{"formula": "RuPtNi6", "sg": "Pmm2", "xc": "PBEsol", "remark": "another spin order may be lower", "total magnetic moment [μB/formula unit]": 4.67}
{"formula": "WTe2", "sg": "Pmn21", "xc": "PBE+U", "total magnetic moment [μB/formula unit]": 0.00}
{"formula": "InMnF4", "sg": "I4/mcm", "xc": "PBE+U", "remark": "another spin order may be lower", "total magnetic moment [μB/formula unit]": 4.00}
{"formula": "Cs2Tl2IrO4", "sg": "C2/m", "xc": "r2SCAN+rVV10", "total magnetic moment [μB/formula unit]": 0.00}
{"formula": "Sc3Be2Si4", "sg": "P-62m", "xc": "r2SCAN", "total magnetic moment [μB/formula unit]": 0.00}
{"formula": "FeAl", "sg": "Imma", "xc": "SCAN+rVV10", "remark": "other calculations of this phase find no net moment", "total magnetic moment [μB/formula unit]": 2.17}
{"formula": "ZrSe5", "sg": "Cmcm", "xc": "r2SCAN+D4", "total magnetic moment [μB/formula unit]": 0.00}
{"formula": "Sr3CdPb2", "sg": "P-3m1", "xc": "PBE", "total magnetic moment [μB/formula unit]": 0.00}
{"formula": "CoCu", "sg": "C2/m", "xc": "PBEsol", "remark": "another spin order may be lower", "total magnetic moment [μB/formula unit]": 1.54}
{"formula": "SbMnSe3", "sg": "C2/m", "xc": "HSE06", "total magnetic moment [μB/formula unit]": 0.00}
{"formula": "Mn4AsBr5", "sg": "Cm", "xc": "r2SCAN+U+rVV10", "total magnetic moment [μB/formula unit]": 0.00}
{"formula": "ZrCuSi2", "sg": "P4/nmm", "xc": "r2SCAN", "total magnetic moment [μB/formula unit]": 0.00}
{"formula": "Gd3InTa12O36", "sg": "Cm", "xc": "r2SCAN", "remark": "the magnetic order is undecided", "total magnetic moment [μB/formula unit]": 7.00}
{"formula": "LaYGa2O6", "sg": "C2/c", "xc": "r2SCAN", "total magnetic moment [μB/formula unit]": 0.00}
{"formula": "Cu6GaGe", "sg": "P-6m2", "xc": "r2SCAN", "total magnetic moment [μB/formula unit]": 0.00}
{"formula": "Ho2Th", "sg": "R-3m", "xc": "r2SCAN", "remark": "4f moments left out", "total magnetic moment [μB/formula unit]": 0.00}
{"formula": "NiMo2O7", "sg": "R-3", "xc": "PBE", "total magnetic moment [μB/formula unit]": 2.0}
{"formula": "Sc2Ge3Br12", "sg": "Pm", "xc": "r2SCAN+rVV10", "total magnetic moment [μB/formula unit]": 0.00}
{"formula": "Ba3MgO4", "sg": "P4/nmm", "xc": "r2SCAN+rVV10", "total magnetic moment [μB/formula unit]": 0.00}
{"formula": "PbTiO3", "sg": "R-3", "xc": "HSE06+D3", "total magnetic moment [μB/formula unit]": 0.00}
{"formula": "Co4Pt5Zn", "sg": "P4/mmm", "xc": "PBEsol", "remark": "another spin order may be lower", "total magnetic moment [μB/formula unit]": 8.81}
{"formula": "Cu9O10", "sg": "C2/m", "xc": "r2SCAN+U+rVV10", "remark": "the magnetic order is undecided", "total magnetic moment [μB/formula unit]": 0.00}
{"formula": "LiScAg2", "sg": "Fm-3m", "xc": "r2SCAN", "total magnetic moment [μB/formula unit]": 0.00}
{"formula": "Tb2Au2In", "sg": "P4/mbm", "xc": "r2SCAN+rVV10", "remark": "4f moments left out", "total magnetic moment [μB/formula unit]": 0.00}
{"formula": "Heusler Co2MnSi", "xc": "r2SCAN", "total magnetic moment [μB/formula unit]": 5.0}
{"formula": "CuMg31V15WO72", "sg": "P3", "xc": "r2SCAN", "total magnetic moment [μB/formula unit]": 0.00}
{"formula": "Ba2BiCl", "sg": "R-3m", "xc": "r2SCAN+rVV10", "total magnetic moment [μB/formula unit]": 0.00}
{"formula": "Tl2MnO4", "sg": "Fd-3m", "xc": "r2SCAN+U", "total magnetic moment [μB/formula unit]": 0.00}
{"formula": "TiMoCN", "sg": "P3m1", "xc": "r2SCAN", "remark": "another spin order may be lower", "total magnetic moment [μB/formula unit]": 0.98}
{"formula": "Ti3C2Se", "sg": "P-3m1", "xc": "PBEsol", "total magnetic moment [μB/formula unit]": 0.00}
{"formula": "C6H18Cl2MnN18O4", "sg": "P3", "xc": "r2SCAN+rVV10", "total magnetic moment [μB/formula unit]": 5.00}
{"formula": "SrMg2V2O8", "sg": "I4_1cd", "xc": "r2SCAN", "total magnetic moment [μB/formula unit]": 0.00}